SevenNet-0 (machine-learned potential) predicts that rhombohedral B₂NP in No. 160 has a conventional cell volume (hexagonal axes, Z = 3) of 104.8 Å³.
PET-OMat-S (machine-learned potential) gives orthorhombic ScTaRu₂Si₂ in No. 31 a conventional cell volume of 185.0 Å³ and a number of atoms in the cell of 12.